Simulation summary

* monoclinic Cu<sub>2</sub>SiS<sub>3</sub>: r²SCAN vibrational entropy S<sub>vib</sub> at T = 50 K 17.4 J/(mol K), vibrational entropy S<sub>vib</sub> at T = 100 K 53.4 J/(mol K), vibrational entropy S<sub>vib</sub> at T = 200 K 118.2 J/(mol K), vibrational entropy S<sub>vib</sub> at T = 298 K 167.4 J/(mol K), vibrational entropy S<sub>vib</sub> at T = 600 K 264.0 J/(mol K), vibrational entropy S<sub>vib</sub> at T = 1000 K 339.0 J/(mol K)
* BaCaSn2 (Cmcm): r²SCAN convex hull distance ΔE<sub>hull</sub> 35 meV/atom, E<sub>coh</sub> 3.42 eV atom⁻¹, D(E<sub>F</sub>) 0.32 per eV per atom, bare Sommerfeld coefficient 2.96 mJ/(mol K²), calculated density 5.03 g/cm³, energy of formation including the spin-orbit interaction -0.765 eV atom⁻¹
* Ti3Sn (Cmcm), (010) surface, 10.4 Å film: PBEsol+DMFT electronic specific heat coefficient 19.732 mJ/(mol K²)
* TaCo<sub>7</sub> (Fm-3m): PBEsol+DMFT electronic specific heat coefficient 68.920 mJ/(mol K²)
* RbLiS (P4/nmm): r²SCAN vibrational entropy S<sub>vib</sub> at T = 50 K 12.6 J/(mol K), vibrational entropy S<sub>vib</sub> at T = 100 K 35.1 J/(mol K), vibrational entropy S<sub>vib</sub> at T = 200 K 72.3 J/(mol K), vibrational entropy S<sub>vib</sub> at T = 298 K 98.7 J/(mol K), vibrational entropy S<sub>vib</sub> at T = 600 K 148.5 J/(mol K), vibrational entropy S<sub>vib</sub> at T = 1000 K 186.3 J/(mol K)
* WSiO<sub>5</sub> (P4/n): a learned potential, harmonic, at constant volume, without any electrons' part, on a structure that the potential relaxed and DFT didn't harmonic heat capacity at 298 K by a learned potential 114.1 J/(mol K)
* 9R-barium metasilicate (BaSiO3): r²SCAN vibrational entropy S<sub>vib</sub> at T = 50 K 5.5 J/(mol K), vibrational entropy S<sub>vib</sub> at T = 100 K 21.0 J/(mol K), vibrational entropy S<sub>vib</sub> at T = 200 K 56.5 J/(mol K), vibrational entropy S<sub>vib</sub> at T = 298 K 88.5 J/(mol K), vibrational entropy S<sub>vib</sub> at T = 600 K 161.0 J/(mol K), vibrational entropy S<sub>vib</sub> at T = 1000 K 221.0 J/(mol K); vs measured: BaSiO3 (P212121): standard entropy 26.8 cal/(mol K) (298 K)
* CaV<sub>2</sub>O<sub>4</sub> (P2<sub>1</sub>/c): r²SCAN+U vibrational entropy S<sub>vib</sub> at T = 50 K 2.1 J/(mol K), vibrational entropy S<sub>vib</sub> at T = 100 K 16.8 J/(mol K), vibrational entropy S<sub>vib</sub> at T = 200 K 65.1 J/(mol K), vibrational entropy S<sub>vib</sub> at T = 298 K 112.7 J/(mol K), vibrational entropy S<sub>vib</sub> at T = 600 K 217.0 J/(mol K), vibrational entropy S<sub>vib</sub> at T = 1000 K 302.4 J/(mol K)
* YFePd<sub>6</sub> (P4/mmm): r²SCAN convex hull distance ΔE<sub>hull</sub> 31 meV/atom, E<sub>coh</sub> 4.66 eV atom⁻¹, D(E<sub>F</sub>) 0.55 per eV per atom, bare Sommerfeld coefficient 10.48 mJ/(mol K²), calculated density 10.28 g/cm³
* Sr<sub>2</sub>Mn<sub>2</sub>O<sub>5</sub> (Pbam): harmonic phonons (r²SCAN+U, with PBEsol+U's Born charges) ω<sub>upper</sub>/ω<sub>lower</sub> of the lowest-lying phonon gap (r2SCAN+U, 1 if none) 1.03, r2SCAN+U ZPE 58.0 meV/atom, r2SCAN+U vibrational entropy S<sub>vib</sub> at 298 K 191.7 J/(mol K), phonon heat capacity at 298 K in the harmonic approximation (r2SCAN+U) 181.8 J/(mol K)
* Ta2Co (I4/mcm): PBEsol+DMFT electronic specific heat coefficient 5.880 mJ/(mol K²)
* Rh<sub>2</sub>Sn (Pnma): r²SCAN isochoric molar heat capacity at 50 K 24.3 J/(mol K), isochoric molar heat capacity at 100 K 51.9 J/(mol K), isochoric molar heat capacity at 200 K 67.5 J/(mol K), isochoric molar heat capacity at 298 K 71.4 J/(mol K), isochoric molar heat capacity at 600 K 74.1 J/(mol K), isochoric molar heat capacity at 1000 K 74.4 J/(mol K)
* Ti8Zn2C3N3 (P-3m1): r²SCAN convex hull distance ΔE<sub>hull</sub> 62 meV/atom, E<sub>coh</sub> 6.03 eV atom⁻¹, D(E<sub>F</sub>) 0.37 per eV per atom, bare Sommerfeld coefficient 13.9 mJ/(mol K²), calculated density 5.30 g/cm³
* Pu2NaCs3Cl9 (P-3m1, #164): r²SCAN+rVV10 convex hull distance ΔE<sub>hull</sub> 5 meV/atom, E<sub>coh</sub> 3.91 eV atom⁻¹, D(E<sub>F</sub>) 0.33 per eV per atom, bare Sommerfeld coefficient 11.9 mJ/(mol K²), calculated density 4.18 g/cm³, energy of formation including the spin-orbit interaction -2.372 eV atom⁻¹
* (100)-oriented FeTi<sub>2</sub>Si<sub>2</sub> surface (P4/mbm), 9.0 Å thick film: PBEsol+DMFT electronic specific heat coefficient 27.850 mJ/(mol K²)
* La<sub>2</sub>Ni<sub>9</sub>Si (Cmmm): r²SCAN convex hull distance ΔE<sub>hull</sub> 2 meV/atom, E<sub>coh</sub> 4.90 eV atom⁻¹, D(E<sub>F</sub>) 0.69 per eV per atom, bare Sommerfeld coefficient 19.4 mJ/(mol K²), calculated density 8.24 g/cm³
* La<sub>6</sub>P<sub>2</sub>TeS<sub>3</sub> (C2/m): r²SCAN+rVV10 convex hull distance ΔE<sub>hull</sub> 35 meV/atom, E<sub>coh</sub> 5.85 eV atom⁻¹, D(E<sub>F</sub>) 0.40 per eV per atom, bare Sommerfeld coefficient 11.4 mJ/(mol K²), calculated density 5.65 g/cm³, energy of formation including the spin-orbit interaction -2.162 eV atom⁻¹
* BaIn<sub>4</sub>Bi<sub>2</sub> (P4<sub>2</sub>/mnm): r²SCAN+rVV10 convex hull distance ΔE<sub>hull</sub> 76 meV/atom, E<sub>coh</sub> 2.87 eV atom⁻¹, D(E<sub>F</sub>) 0.42 per eV per atom, bare Sommerfeld coefficient 6.93 mJ/(mol K²), calculated density 7.57 g/cm³, energy of formation including the spin-orbit interaction -0.308 eV atom⁻¹
* Ta<sub>2</sub>CrIr (P4/mmm), -1.2% equibiaxial strain in (001): PBEsol+DMFT electronic specific heat coefficient 6.624 mJ/(mol K²)
* La<sub>2</sub>Rh<sub>3</sub>Ge (R-3m): PBEsol+DMFT electronic specific heat coefficient 7.632 mJ/(mol K²)
* Fe<sub>65</sub>Hf<sub>20</sub>Co<sub>9</sub>Si<sub>6</sub> metallic glass (at.%): r²SCAN (remark: a learned potential made the glass) vibrational entropy at 300 K 3.80 k_B per atom, zero-point energy per atom 34.8 meV/atom
* Mg2AlSn (I4/mmm): r²SCAN convex hull distance ΔE<sub>hull</sub> 170 meV/atom, E<sub>coh</sub> 2.59 eV atom⁻¹, D(E<sub>F</sub>) 0.36 per eV per atom, bare Sommerfeld coefficient 3.36 mJ/(mol K²), calculated density 3.85 g/cm³, energy of formation including the spin-orbit interaction -0.024 eV atom⁻¹
* Mo<sub>3</sub>Al<sub>2</sub>Ge<sub>4</sub> (C2): r²SCAN convex hull distance ΔE<sub>hull</sub> 6 meV/atom, E<sub>coh</sub> 4.62 eV atom⁻¹, D(E<sub>F</sub>) 0.51 per eV per atom, bare Sommerfeld coefficient 10.89 mJ/(mol K²), calculated density 7.81 g/cm³
* (110)-oriented VMnCoSi surface (F-43m), 7.9 Å thick film: PBEsol+DMFT electronic specific heat coefficient 10.528 mJ/(mol K²)
* Sr2CuO2Cl (R-3m): r²SCAN lowest Γ-point phonon frequency excluding acoustic modes (imaginary reported as negative) 59.57 cm^-1, directionally averaged linear coefficient of thermal expansion (CTE) at 300 K 11.12 ×10⁻⁶ K⁻¹, average Grüneisen parameter at 300 K 1.099, C<sub>p</sub> at 300 K 132.54 J/(mol K), S_298.15 181.92 J/(mol K)
* wolframite-type MgWO4 (P2/c): r²SCAN vibrational entropy S<sub>vib</sub> at T = 50 K 5.4 J/(mol K), vibrational entropy S<sub>vib</sub> at T = 100 K 21.6 J/(mol K), vibrational entropy S<sub>vib</sub> at T = 200 K 62.4 J/(mol K), vibrational entropy S<sub>vib</sub> at T = 298 K 100.8 J/(mol K), vibrational entropy S<sub>vib</sub> at T = 600 K 187.2 J/(mol K), vibrational entropy S<sub>vib</sub> at T = 1000 K 258.6 J/(mol K); vs measured: standard entropy 101.2 J/(mol K) (monoclinic, 298 K)
* Ni<sub>5</sub>S<sub>5</sub>O<sub>3</sub> (Cm): PBEsol+DMFT electronic specific heat coefficient 25.61 mJ/(mol K²)
* scandium orthovanadate (ScVO4) (Cmcm): PBEsol lowest Γ-point phonon frequency excluding acoustic modes (imaginary reported as negative) 131.1 cm^-1, directionally averaged linear coefficient of thermal expansion (CTE) at 300 K 5.048 ×10⁻⁶ K⁻¹, average Grüneisen parameter at 300 K 0.522, C<sub>p</sub> at 300 K 110.22 J/(mol K), S_298.15 108.30 J/(mol K); vs measured: ScVO4 (zircon, I41/amd): linear thermal expansion coefficient 12.95 10⁻⁶/K (along c, 293 to 1473 K, high-temperature XRD)
* Ga<sub>4</sub>SnO<sub>7</sub> (Pmn2<sub>1</sub>): r²SCAN isochoric molar heat capacity at 50 K 48 J/(mol K), isochoric molar heat capacity at 100 K 108 J/(mol K), isochoric molar heat capacity at 200 K 182 J/(mol K), isochoric molar heat capacity at 298 K 226 J/(mol K), isochoric molar heat capacity at 600 K 275 J/(mol K), isochoric molar heat capacity at 1000 K 290 J/(mol K)
* Sc<sub>2</sub>GeN (P6<sub>3</sub>/mmc): r²SCAN convex hull distance ΔE<sub>hull</sub> 100 meV/atom, E<sub>coh</sub> 5.62 eV atom⁻¹, D(E<sub>F</sub>) 0.27 per eV per atom, bare Sommerfeld coefficient 2.52 mJ/(mol K²), calculated density 4.78 g/cm³
* stannous bromide (SnBr2) (P6<sub>3</sub>/m): r²SCAN+rVV10 vibrational entropy S<sub>vib</sub> at T = 50 K 34.5 J/(mol K), vibrational entropy S<sub>vib</sub> at T = 100 K 73.2 J/(mol K), vibrational entropy S<sub>vib</sub> at T = 200 K 120.9 J/(mol K), vibrational entropy S<sub>vib</sub> at T = 298 K 150.0 J/(mol K), vibrational entropy S<sub>vib</sub> at T = 600 K 201.9 J/(mol K), vibrational entropy S<sub>vib</sub> at T = 1000 K 240.0 J/(mol K); vs measured: SnBr2 (Pnma): standard entropy 149.8 J/(mol K) (298 K)
* MoZn<sub>4</sub>In<sub>7</sub>Sn<sub>4</sub>Sb<sub>15</sub>I (P1): a learned potential, harmonic, on a structure that the potential relaxed and DFT didn't upper-to-lower edge frequency ratio of the lowest phonon band gap (machine-learning potential, 1 if no gap) 1, ZPE (MLIP) 22.8 meV/atom, vibrational entropy at 298 K from a machine-learning potential 1370 J/(mol K)